compound, symmetry, system, method, result
Cu2CdSnSe2S2, Fmm2, -, r2SCAN meta-GGA, bulk modulus 66 GPa
AgAsTeO6, P-31c, -, G0W0@HSE06, least direct gap by G0W0 from HSE06 3.23 eV; excess of the least direct gap over the band gap by G0W0 from HSE06 0.00 eV
Ca6ZnAl2, Immm, -, r2SCAN meta-GGA, energy of formation -0.1 eV per atom
Be2SbO3F, R3, -, derived from diffusion Monte Carlo on cohesion (with LDA's fixed nodes) and from the RPA on formation and cohesion (on r2SCAN's orbitals), shortfall of the RPA's cohesive energy 0.19 eV per atom
Rh6IrPd, P4/mmm, -, r2SCAN meta-GGA, states at Fermi level with spin-orbit coupling 1.12 per eV per atom
RbCuTiSe2S, Cmcm, -, r2SCAN meta-GGA, states at the Fermi level per eV per atom of its element (Cu 3d) 0.033; states at the Fermi level per eV per atom of its element (Ti 3d) 0.38; states at the Fermi level per eV per atom of its element (Se 4p) 0.033; states at the Fermi level per eV per atom of its element (S 3p) 0.035
ZrP2S6, C2/m, -, r2SCAN+rVV10, volume 25 Å³ per atom
orthorhombic CaTa2O6, -, -, r2SCAN meta-GGA, mean linear thermal expansion (1000 K) 9.8 ppm/K; mean linear thermal expansion (1300 K) 9.9 ppm/K
Hf4IrBi2, I4/mcm, -, r2SCAN meta-GGA, interband ε2 (0.5 eV) 37; interband ε2 (0.75 eV) 42; interband ε2 (1 eV) 26; interband ε2 (1.25 eV) 21; interband ε2 (1.5 eV) 21; interband ε2 (2 eV) 21
CaFe2Si2(103), I4/mmm, terminated by Fe over Si, r2SCAN meta-GGA, surface energy 1.3 J/m²
In4SnBi, Pmmn, -, r2SCAN meta-GGA, states at the Fermi level per eV per atom of its element (In 5s) 0.11; states at the Fermi level per eV per atom of its element (In 5p) 0.30; states at the Fermi level per eV per atom of its element (Sn 5s) 0.061; states at the Fermi level per eV per atom of its element (Sn 5p) 0.50; states at the Fermi level per eV per atom of its element (Bi 6s) 0.046; states at the Fermi level per eV per atom of its element (Bi 6p) 0.46
Sr2Ca4As3F2, I4/mmm, -, r2SCAN meta-GGA, plasma frequency 1.91 eV; rms Fermi velocity 3.40 ×10⁵ m/s; resistivity times mean free path 49.1 ×10⁻¹⁶ Ω m²; lowest plasma frequency 0.36 eV; highest plasma frequency 2.32 eV; resistivity times mean free path along best axis 33.3 ×10⁻¹⁶ Ω m²